Simulation summary

Within GGA-PBEsol, CaMg3O4 (Pm-3m, #221) is found to have a formation energy of -2.73 eV atom⁻¹.

Cs2TiW3O12 (Cm) was studied in HSE06, where its formation energy equals -2.38 eV atom⁻¹.

Within r²SCAN, HfZr2O2 (Amm2) is found to have a formation energy of -2.29 eV atom⁻¹.

LiGe2N3 (Cmc21, #36) was studied in HSE06, where its formation energy equals -0.37 eV atom⁻¹.

Within HSE06+D3, CdGeSb2Br4 (P3m1, #156) is found to have a formation energy of -0.53 eV atom⁻¹.

Within r2SCAN+rVV10, Sn5Sb4Te3 (P3m1, #156) is found to have a formation energy of -0.11 eV atom⁻¹.

Within GGA-PBE, RbFe2F6 (Imma) is found to have a formation energy of -2.32 eV atom⁻¹.

Cs3Pd2Ge2Br (Cmcm, #63) was studied in r2SCAN+rVV10, where its formation energy equals -0.70 eV atom⁻¹.

LaAuBi2 (P4/nmm, #129) was studied in r2SCAN+rVV10, where its formation energy equals -0.73 eV atom⁻¹.

Within PBE+D3(BJ), Hf3ZrSe7Te (Cm, #8) is found to have a formation energy of -1.27 eV atom⁻¹.

Within GGA-PBEsol, zinc blende mercury selenide is found to have a formation energy of -0.21 eV atom⁻¹. In the lab, it shows a formation enthalpy of -58.6 kJ/mol, or -0.304 eV/atom (sphalerite).

Na2NiTcO4 (P2/c) was studied in r2SCAN+U, where its formation energy equals -1.73 eV atom⁻¹.

Within r²SCAN, Nb2VSiC (Cmcm, #63) is found to have a formation energy of -0.66 eV atom⁻¹.

Within r²SCAN, Mg3B4 (Immm, #71) is found to have a formation energy of -0.06 eV atom⁻¹.

Ga3NP2 (Imm2) was studied in GGA-PBE (remark: doubtful: it includes the strain energy of another functional's geometry), where its formation energy equals -0.32 eV atom⁻¹.

TiWAl6 (P4/mmm, #123) was studied in SevenNet-l3i5 (machine-learned potential), where its formation energy equals -0.32 eV atom⁻¹.